BAl2As3 [Imm2] by PET-OMAD-S (machine-learned potential) => cell volume V (12 atoms) 234.2 Å³, volume per atom 19.52 Å³
Mg7Pb [P-6m2] by SCAN => volume of the conventional unit cell 183.6 Å³, number of formula units Z 1
rock-salt PbTe [Fm-3m] by DFT (PBE) => volume of the unit cell (8 atoms) 287.1 Å³
AlIrO4 [I41md] by r2SCAN meta-GGA => volume of the unit cell 233.8 Å³, number of formula units Z 4
alpha-CsPbI3 by DFT (PBEsol) => conventional cell volume (5 atoms) 245.7 Å³
ZnMoN2 [R3m] by r2SCAN meta-GGA => unit cell volume (hexagonal axes) 126.0 Å³, number of atoms in the cell 12, volume per atom 10.50 Å³
MoReTe4 [P-6m2] by PBE+D3(BJ) => unit cell volume 145.2 Å³, number of atoms in the cell 6
Ti6MoCu [Cmmm] by DFT (PBEsol) (remark: doubtful: it relaxed to a cell whose proportions differ from the given one's by over 8%) => conventional cell volume (16 atoms) 249.7 Å³
Ti2CO [R3m] by HSE12 => cell volume (hexagonal axes) 118.1 Å³, number of atoms in the cell 12
Hf3Zr2C5 [I4/mmm] by r2SCAN meta-GGA => unit cell volume 254.5 Å³, number of atoms in the cell 20, volume per atom 12.72 Å³
In2NP [R3m] by DFT (PBEsol) => cell volume V (hexagonal axes, 12 atoms) 241.8 Å³, volume per atom 20.15 Å³
Fe3Co3Ir2 [Amm2] by r2SCAN meta-GGA => unit-cell volume 200.0 Å³, number of atoms in the cell 16, volume per atom 12.50 Å³
Ca2Zr7O16 [R-3] by r2SCAN meta-GGA => unit cell volume (hexagonal axes) 931.5 Å³, number of formula units Z 3
cubic CsClO4 [F-43m] by r2SCAN meta-GGA => unit-cell volume (Z = 4) 492.0 Å³, volume per atom 20.50 Å³
YC [Pna21] by r²SCAN+rVV10 => unit cell volume (Z = 40) 1368 Å³
rock-salt TaC [Fm-3m] by optB88-vdW => unit cell volume (8 atoms) 88.89 Å³
Pt4Ni [I4/mmm] by DFT-LDA => cell volume V 138.3 Å³, number of atoms in the cell 10, volume per atom 13.83 Å³
MnHg2Ga2 [Fmmm] by DFT (PBEsol) (remark: not the ground state) => cell volume V 395.6 Å³, number of formula units Z 4, volume per atom 19.78 Å³
NaLiAl2Si4O12 [C2] by DFT (PBEsol) => unit cell volume 400.5 Å³, number of atoms in the cell 40
GaAl5N3P3 [Cm] by MACE-MPA-0 (machine-learned potential) => unit-cell volume (Z = 2) 361.3 Å³
Mn2AlPt [P4/mmm] by DFT (PBEsol) (remark: not the ground state) => cell volume V (Z = 1) 52.17 Å³
PtSe [P42/mmc] by PET-MAD-S 1.6 (machine-learned potential) => cell volume (4 atoms) 87.10 Å³, volume per atom 21.77 Å³
AuFeIBr3 [P1] by HSE06+D3 => volume of the conventional unit cell (Z = 1) 213.8 Å³
Ca3ScCu3Au [I4/mmm] by SevenNet-0 (machine-learned potential) => unit cell volume 686.7 Å³, number of atoms in the cell 32, volume per atom 21.46 Å³
TaBSe [R-3m] by r²SCAN+D4 => conventional cell volume (hexagonal axes) 273.1 Å³, number of formula units Z 6
SnTa2O6 [P4] by r2SCAN meta-GGA => cell volume V 633.6 Å³, number of atoms in the cell 45, volume per atom 14.08 Å³
GdP5 [P21/m] by CHGNet 0.3.0 (machine-learned potential) => unit cell volume 242.7 Å³, number of formula units Z 2
BaCaAu4Si4 [Cmmm] by DFT-LDA => unit cell volume 385.3 Å³, number of atoms in the cell 20
Ti2TaCo [Fm-3m] by r²SCAN+rVV10 => unit cell volume 241.1 Å³, number of atoms in the cell 16
SnGeSiO6 [P2] by DFT (PBE) => unit-cell volume (9 atoms) 160.1 Å³
rhombohedral BiI3 [R-3] by PBE+D3(BJ) => cell volume V (hexagonal axes) 1012 Å³, number of formula units Z 6
VAg2 [P6/mmm] by DFT-LDA (remark: not the ground state; doubtful) => unit cell volume 45.10 Å³, number of atoms in the cell 3